Simulation summary

crystal, symmetry, theory, remark, result
C5H5N3S, "P-1, #2", r2SCAN+rVV10, -, conventional cell volume (Z = 2) 288.8 Å³
NiSi, F-43m, GFN1-xTB (tight binding), -, unit-cell volume (Z = 4) 144.2 Å³
monoclinic Nb6C5, -, DFT (r2SCAN), -, volume of the conventional unit cell (22 atoms) 268.9 Å³; volume per atom 12.22 Å³
LiFeP, "P4/nmm, #129", DFT-PBEsol, -, unit cell volume (Z = 2) 78.60 Å³
Li3FeP2O8, "P2_1/m, #11", PBE+U, -, volume of the unit cell 286.2 Å³; number of atoms in the cell 28
AlGa2N3, "Cmc2_1, #36", DFT-PBE, -, unit-cell volume (Z = 4) 273.1 Å³
monoclinic Ga2S3, -, PET-OMat-S (machine-learned potential), -, unit cell volume (20 atoms) 453.3 Å³; volume per atom 22.66 Å³
MgSnO3, Pm-3m, DFT (r2SCAN), -, volume of the conventional unit cell 63.30 Å³; number of formula units Z 1; volume per atom 12.66 Å³
Mn3Ge4S3Se4, "R3m, #160", DFT (r2SCAN), not the ground state, unit cell volume (hexagonal axes) 852.7 Å³; number of atoms in the cell 42; volume per atom 20.30 Å³
VCoPtPd, "I-4m2, #119", SevenNet-l3i5 (machine-learned potential), -, unit cell volume 108.4 Å³; number of atoms in the cell 8; volume per atom 13.55 Å³
NaBO2, "R-3c, #167", vdW-DF-cx, -, "cell volume (hexagonal axes, Z = 18) 793.4 Å³"
Li3BrCl2, "Fdd2, #43", DFT (r2SCAN), -, unit-cell volume (Z = 16) 2100 Å³
NbZr5N6, P4/mmm, hybrid DFT (HSE06), -, unit-cell volume (Z = 1) 139.8 Å³; volume per atom 11.65 Å³
Ca2N, R-3m, DFT-PBEsol, -, "volume of the unit cell (hexagonal axes, 9 atoms) 209.2 Å³"
RuPd8, I4/mmm, vdW-DF2, "doubtful: the cells may be in different spin or electronic states, so their differences needn't come from the stated change", cell volume V (18 atoms) 303.9 Å³
ScPO4, "I4_1/a, #88", DFT (r2SCAN), -, unit cell volume (24 atoms) 229.9 Å³; volume per atom 9.580 Å³
Sb2Te5, "Fdd2, #43", DFT-PBEsol, -, cell volume 2167 Å³; number of atoms in the cell 56
TaSiC2, "R3m, #160", DFT-PBEsol, -, cell volume (hexagonal axes) 146.0 Å³; number of formula units Z 3
AlCuZn2, P63/mmc, PET-MAD-S 1.6 (machine-learned potential), -, conventional cell volume (Z = 2) 115.5 Å³
ThFe2GeC, "P6_3/mmc, #194", DFT (r2SCAN), -, cell volume 161.6 Å³; number of atoms in the cell 10; volume per atom 16.16 Å³
YIn30MoSe40S8, "P1, #1", r2SCAN+rVV10, -, unit-cell volume (Z = 1) 2006 Å³
Pt3Li3ZnGe, Pmm2, DFT-PBEsol, -, conventional cell volume 112.3 Å³; number of formula units Z 1
Cu2Pb2PBi3, "C2, #5", DFT-PBEsol, -, volume of the unit cell (Z = 2) 468.2 Å³
Ra2CeUO6, "Fm-3m, #225", r2SCAN+U, -, cell volume (Z = 4) 730.0 Å³